CmIrO4 [P21/c] by r²SCAN => N_6d(EF) of curium in states/(eV·Cm atom) 0.038, N_5f(EF) of curium in states/(eV·Cm atom) 0.18, Ir 5d PDOS at EF (states/eV/Ir atom) 0.82, O 2p PDOS at EF (states/eV/O atom) 0.17
Ga₃BP₄ [P-4m2] by r²SCAN => softest optical mode frequency at q = 0 (negative if unstable) 95.14 1/cm
CaAgVO₄ (calcium silver vanadium oxide) [P2₁/m] by r2SCAN shifted to the HSE06 gap => optical absorption edge at 1 μm⁻¹ (direct transitions only) 4.46 eV, calculated E_onset − Eg 0.12 eV, optical absorption edge at 10 μm⁻¹ (direct transitions only) 4.57 eV, 589 nm absorption coefficient due to k-conserving transitions 0.00 per μm, ideal solar conversion efficiency of a 0.5 micron thick PV cell without phonon-assisted absorption 0.0 %
Pd-Pt-Zn compound Pd₂Pt₃Zn₂ [C2/m] by r²SCAN => absorption cross section per unit volume of a small sphere in water from 400 to 700 nm 17 μm²/μm³, absorption cross section per unit volume of a small sphere in water from 700 to 1350 nm 3.3 μm²/μm³